DFT results

Pd₃SbP (No. 14)
functional: DFT-r2SCAN
average Bader volume per Pd atom: 16.9 Å^3
average Bader volume per Sb atom: 21.1 Å^3
average Bader volume per P atom: 14.2 Å^3

C7H5Br2NO (P212121)
functional: r2SCAN+rVV10
average Bader volume per C atom: 10.2 Å^3
average Bader volume per H atom: 5.7 Å^3
average Bader volume per O atom: 16.8 Å^3
average Bader volume per N atom: 13.1 Å^3
average Bader volume per Br atom: 35.5 Å^3

PuTl₂Te₂O₈ (No. 2)
functional: r2SCAN+rVV10
average Bader volume per Tl atom: 28.8 Å^3
average Bader volume per Pu atom: 13.8 Å^3
average Bader volume per Te atom: 19.6 Å^3
average Bader volume per O atom: 14.9 Å^3

Al₆VNb (No. 123)
functional: DFT-r2SCAN
average Bader volume per Nb atom: 20.8 Å^3
average Bader volume per V atom: 14.9 Å^3
average Bader volume per Al atom: 14.2 Å^3

PdPtSi (P-62m)
functional: DFT-r2SCAN
average Bader volume per Pd atom: 15.4 Å^3
average Bader volume per Pt atom: 18.6 Å^3
average Bader volume per Si atom: 9.2 Å^3

RhLaCaGe₂ (No. 12)
functional: DFT-r2SCAN
average Bader volume per Ca atom: 14.8 Å^3
average Bader volume per La atom: 22.6 Å^3
average Bader volume per Rh atom: 24.8 Å^3
average Bader volume per Ge atom: 27.0 Å^3

Zr2CoGa8 (P4/mmm)
functional: DFT-r2SCAN
average Bader volume per Zr atom: 14.7 Å^3
average Bader volume per Co atom: 13.4 Å^3
average Bader volume per Ga atom: 17.0 Å^3

CaCoRuSi2 (I-4m2)
functional: DFT-r2SCAN
average Bader volume per Ca atom: 12.6 Å^3
average Bader volume per Co atom: 14.5 Å^3
average Bader volume per Ru atom: 20.9 Å^3
average Bader volume per Si atom: 15.7 Å^3

CrZrSi₂ (No. 55)
functional: DFT-r2SCAN
average Bader volume per Zr atom: 13.7 Å^3
average Bader volume per Cr atom: 11.5 Å^3
average Bader volume per Si atom: 17.7 Å^3

Ni2Cu8Zn (C2/m)
functional: DFT-r2SCAN
average Bader volume per Ni atom: 11.6 Å^3
average Bader volume per Cu atom: 11.3 Å^3
average Bader volume per Zn atom: 11.1 Å^3

Cu₂PrGe₂ (No. 139)
functional: DFT-r2SCAN
average Bader volume per Pr atom: 20.3 Å^3
average Bader volume per Cu atom: 14.4 Å^3
average Bader volume per Ge atom: 19.6 Å^3

PuPa₂Rb₂Te₆ (No. 12)
functional: r2SCAN+rVV10
average Bader volume per Rb atom: 30.7 Å^3
average Bader volume per Pa atom: 23.9 Å^3
average Bader volume per Pu atom: 24.4 Å^3
average Bader volume per Te atom: 50.3 Å^3